formula & space group & functional & result \\
\hline
PbGe$_4$ & #119 & PW91 & unit-cell volume 556.4 Å³; number of formula units Z 4 \\
cubic sodium antimonide & - & SevenNet-l3i5+D3(BJ) (machine-learned potential) & conventional cell volume 396.3 Å³; number of formula units Z 4; volume per atom 24.77 Å³ \\
silver orthovanadate & #31 & r2SCAN meta-GGA & conventional cell volume 239.8 Å³; number of atoms in the cell 16; volume per atom 14.99 Å³ \\
SnSiGe$_2$ & #44 & r2SCAN meta-GGA & unit cell volume 398.1 Å³; number of formula units Z 4 \\
Zr$_2$Hf$_3$ & #166 & PET-OMat-S (machine-learned potential) & unit cell volume (hexagonal axes) 337.2 Å³; number of formula units Z 3; volume per atom 22.48 Å³ \\
ilmenite-type potassium metaantimonate & - & GGA-PBE & unit cell volume (hexagonal axes) 483.1 Å³; number of atoms in the cell 30 \\
VSiC$_2$ & #6 & GGA-PBE & unit cell volume 222.0 Å³; number of formula units Z 5 \\
NaInI4 & P3m1 & PBE+D3(BJ) & volume of the conventional unit cell (6 atoms) 207.9 Å³ \\
Zr$_3$Ga$_4$ & #63 & r2SCAN meta-GGA & unit cell volume (Z = 4) 516.9 Å³; volume per atom 18.46 Å³ \\
Ru$_2$Al$_2$Ge & #164 & HSE06 hybrid DFT & cell volume 76.05 Å³; number of atoms in the cell 5 \\
NbP & P-6m2 & r2SCAN meta-GGA & unit-cell volume 32.04 Å³; number of atoms in the cell 2 \\
strontia & #194 & mBEEF & unit cell volume 69.10 Å³; number of atoms in the cell 4 \\
BaCaCdBiAs & #36 & HSE06 hybrid DFT & cell volume V 644.0 Å³; number of atoms in the cell 20 \\
La$_6$AmO$_{12}$ & #148 & r2SCAN meta-GGA & unit cell volume (hexagonal axes) 944.5 Å³; number of atoms in the cell 57; volume per atom 16.57 Å³ \\
K$_3$AgH$_2$N$_2$ & #160 & SevenNet-0 (machine-learned potential) & volume of the conventional unit cell (hexagonal axes) 451.5 Å³; number of formula units Z 3 \\
LuInSi$_2$O$_7$ & #5 & MACE-MPA-0 (machine-learned potential) & unit cell volume (Z = 2) 276.8 Å³ \\